Computed values

r²SCAN gives Pd<sub>3</sub>AuGa<sub>4</sub> (R3, No. 146) a mean formation energy of a set of vacancies of 0.49 eV.
r²SCAN gives Hf8GeSi7 (P-1) a mean formation energy of a set of vacancies of 1.98 eV.